According to r2SCAN meta-GGA, CaAg4In2Ga (R-3m) has an average volume of calcium atoms by Bader partitioning of 14.6 Å^3, an average volume of silver atoms by Bader partitioning of 22.4 Å^3, an average volume of indium atoms by Bader partitioning of 23.5 Å^3 and an average volume of gallium atoms by Bader partitioning of 16.4 Å^3. At the r2SCAN meta-GGA level, MnNiSb4 (P2/m) shows an average volume of manganese atoms by Bader partitioning of 13.8 Å^3, an average volume of nickel atoms by Bader partitioning of 13.9 Å^3 and an average volume of antimony atoms by Bader partitioning of 27.0 Å^3. According to r2SCAN+rVV10, C17H12BrN3O6 (P-1) has an average volume of carbon atoms by Bader partitioning of 9.9 Å^3, an average volume of hydrogen atoms by Bader partitioning of 6.0 Å^3, an average volume of oxygen atoms by Bader partitioning of 16.2 Å^3, an average volume of nitrogen atoms by Bader partitioning of 6.9 Å^3 and an average volume of bromine atoms by Bader partitioning of 36.0 Å^3. According to r2SCAN meta-GGA, Sn3RhRu2Sc3 (P-62m, #189) has an average volume of scandium atoms by Bader partitioning of 11.0 Å^3, an average volume of ruthenium atoms by Bader partitioning of 24.4 Å^3, an average volume of rhodium atoms by Bader partitioning of 20.4 Å^3 and an average volume of tin atoms by Bader partitioning of 21.7 Å^3.